Crystal & Space group & Method & Remark & Result \\
\hline
RbLiCd3O4 (rubidium lithium cadmium oxide) & Cm & PBEsol & - & unit cell volume 275.3 Å³; number of formula units Z 2 \\
SrHgAs (strontium mercury arsenide) & P-6m2 & TM & - & volume of the conventional unit cell 80.08 Å³; number of atoms in the cell 3; volume per atom 26.69 Å³ \\
calcium strontium orthosilicate & Pnma & r²SCAN & - & unit-cell volume 418.3 Å³; number of atoms in the cell 28 \\
GaAlNAs & P3m1 & PET-MAD-S 1.6 (machine-learned potential) & - & cell volume 66.00 Å³; number of formula units Z 1; volume per atom 16.50 Å³ \\
intermetallic Rb7Na6Cu30Au14 & P4/mmm & r²SCAN & - & unit cell volume (57 atoms) 1064 Å³ \\
Sc2PdSb3 (scandium palladium antimonide) & P-4m2 & SevenNet-l3i5 (machine-learned potential) & doubtful: it relaxed to a cell whose proportions differ from the given one's by over 8% & unit cell volume (Z = 1) 135.1 Å³ \\
Be2CdZnSe2S2 & C2 & HSE06 & - & cell volume (16 atoms) 313.6 Å³; volume per atom 19.60 Å³ \\
NbVW2S7Se & Pm & optB88-vdW & - & volume of the unit cell (12 atoms) 226.9 Å³ \\
TlAlPAs & P3m1 & PBEsol & - & cell volume V 99.35 Å³; number of atoms in the cell 4 \\
ZnSnO3 & R3c & rigid-ion Morse (force field) & - & unit-cell volume (hexagonal axes, 30 atoms) 330.8 Å³ \\
intermetallic PdIn & Pm-3m & M06-SX & - & volume of the unit cell 35.35 Å³; number of atoms in the cell 2 \\
BV2 & P-3m1 & r2SCAN-L & - & unit-cell volume 34.18 Å³; number of atoms in the cell 3 \\